First-principles data

Q: What does DFT-LDA give for silicon-site antimony (Sb_Si) (site 4 of 4) in SiO₂ (silicon(IV) oxide) (space group C2) (doped with 12.5% antimony)?
A: The net spin magnetisation per cell is 1 μ_B and the maximum spin magnetic moment on a single atom is 0.378 μ_B.

Q: What does r²SCAN+U give for KFeTeO₆ (space group P312)?
A: The bulk modulus B_0 is 57 GPa.

Task: estimate the HSE result for FeGa₂SnO₆ (space group P1).
Answer: max abs(m) in Fe atomic spheres 3.42 μ_B

Q: What does r²SCAN give for Sn3Ge4S3Te4 (space group Cm)?
A: The unit cell dimension a is 7.884 angstrom, the lattice parameter b is 4.150 angstrom and the lattice constant c is 23.80 angstrom.